| crystal | symmetry | system | theory | remark | result |
|---|---|---|---|---|---|
| In<sub>4</sub>GeSb<sub>2</sub>Te | I-42m, #121 | at a temperature of 600 K | r2SCAN+rVV10 | - | lattice thermal conductivity κ<sub>L</sub> 2.6 W/(m·K); isotope-pure lattice thermal conductivity (LTC) 2.6 W/(m·K); lattice thermal conductivity at a grain size of 100 nm 1.6 W/(m·K); lattice component of thermal diffusivity 2.1 mm²/s; constant-volume heat capacity 1.23 MJ/(m³ K); heat-capacity-weighted phonon–phonon linewidth in per cent of frequency 3.7 |
| CoFeGe₄ | Cmmm | - | r²SCAN | - | average interband dielectric loss factor ε″ over the 800–2500 nm band 4.7 |
| FeRhPd | I4mm | - | r²SCAN | - | interband part of Im ε(ω) at a photon energy of 3 eV 14; interband part of Im ε(ω) at a photon energy of 5 eV 5.6 |
| CuCoTeO<sub>6</sub> | Pc, #7 | - | r2SCAN+U | - | Weiss constant θ -55 K |
| Cu₂GaBS₄ | I-4 | Sm substituting for Cu, growth environment most conducive to this defect, lattice site 2c (0, 0.5, 0.25) | r2SCAN with HSE06 band edges | further charges may be stable | formation energy with the Fermi level at midgap 4.62 eV |
| calcium manganite (CaMnO<sub>3</sub>) | Cmcm, #63 | - | r2SCAN+U | - | effective density of states at the valence band edge at room temperature 1.5e+20 per cm³; splitting between the top valence band and the next same-spin band 0.29 eV; E<sub>VBM</sub> − E<sub>VBM</sub>(opposite spin) 0.28 eV |
| CdNiPt<sub>2</sub>O<sub>6</sub> | Cmmm, #65 | - | r2SCAN+U | - | magnetic moment per atom 0.00 μB per atom |
| Li<sub>3</sub>SbSe<sub>4</sub> | I-42m, #121 | - | r2SCAN+rVV10 | - | conduction-band effective mass 0.84 m_0 |